Calculated properties

monoclinic barium ytterbium cobalt oxide (BaYbCo4O7) (Cc) by r²SCAN+U => electron density of states mass 18 m_e, effective density of conduction states at 300 K 2e+21 per cm³, distance to the next conduction band of its spin 0.00 eV, distance to the conduction bottom of the other spin 2.21 eV, hole mass 5.9 m_e, hole density of states mass 5.7 m_e
tetragonal intermetallic TiMoPd (P4/nmm) by DFT (LDA) => density of states within about 0.2 eV of the Fermi level 0.660 states/eV per atom
orthorhombic MgSiAsP (I2_12_12_1) by DFT-r2SCAN => elastic constant (C11) 115 GPa, elastic constant (C12) 49.2 GPa, elastic constant (C13) 59.5 GPa, elastic constant (C22) 118 GPa, elastic constant (C23) 59.6 GPa, elastic constant (C33) 82.2 GPa
monoclinic Ca4LuO(BO3)3 (Cm), temperature: 300 K by DFT-r2SCAN => median speed (heat carriers) 2.7 km/s
trigonal nickel neptunium chloride (NiNpCl6) (P-31m) by r²SCAN+U+rVV10 => distance to the next valence band of its spin 0.01 eV
hexagonal intermetallic Zr6GaBi2 (P-62m) by DFT-r2SCAN => calculated band gap with spin-orbit coupling 0.00 eV
monoclinic La4IrNSe2 (P2/m) by r²SCAN+rVV10 => interband ε2 (0.5 eV) 21, interband ε2 (0.75 eV) 12, interband ε2 (1 eV) 7.2, interband ε2 (1.25 eV) 4.5, interband ε2 (1.5 eV) 3.6, interband ε2 (2 eV) 3.0
orthorhombic intermetallic BaMg10Zn2 (Fmmm) by DFT-r2SCAN => permittivity at 633 nm (ε1) -24, permittivity at 633 nm (ε2) 18
monoclinic La4Ti9Si4O30 (C2/m) by r²SCAN+U => states at the Fermi level per eV per atom of its element (La 5d) 0.007, states at the Fermi level per eV per atom of its element (La 4f) 0.008, states at the Fermi level per eV per atom of its element (Ti 3d) 0.17, states at the Fermi level per eV per atom of its element (Si 3p) 0.00, states at the Fermi level per eV per atom of its element (O 2p) 0.008
tetragonal strontium copper oxide (SrCu2O2) (I4_1/amd), +2% uniaxial deformation along [001], cell otherwise fixed by r²SCAN+D4 => static dielectric constant 13
triclinic AuSnPSe3 (P-1) by r²SCAN+rVV10 => electron mass (at 2° from [01−1]) 0.49 m_e, electron mass (at 17° from [111]) 1.3 m_e, electron mass (at 9° from [1−10]) 1.3 m_e
monoclinic BaSrAuO2I (C2/m) by DFT-PBEsol => shear modulus (Hill average) 15.73 GPa, Young's modulus (Hill average) 42.32 GPa, highest zone-centre vibration of the computed cell 586.9 cm⁻¹, energy of mixing from Ba2AuO2I and Sr2AuO2I in the R-3m structure 4.868 meV/atom, Poisson's ratio (Hill average) 0.345, longitudinal speed of sound in a polycrystal 3.272 km/s
orthorhombic rubidium platinum selenide (Rb2PtSe2) (Immm) by r²SCAN+rVV10 => bulk over shear modulus 1.99, longitudinal sound speed 3.10 km/s, transverse sound speed 1.70 km/s, mean sound speed 1.89 km/s, Debye temperature 184 K, minimum lattice thermal conductivity 0.39 W/(m K)
trigonal BaSrSeSO8 (P3m1), biaxially strained by +0.5% in the (10-10) plane by DFT-PBEsol => lowest optical phonon at the zone centre (negative if imaginary) -54.94 cm⁻¹, mean electronic relative permittivity 2.591, long-wavelength refractive index (mean over directions) 1.610
tetragonal intermetallic Zr4MoIr3 (I4/mmm), Ru(Ir) center (site 2 of 2), 1 out of 12 by DFT (LDA) => density of states within about 0.4 eV of the Fermi level 0.507 states/eV per atom
delta-YH2 (Fm-3m) by DFT-r2SCAN => phonon energy below which half of the resistivity at 77 K lies 20 meV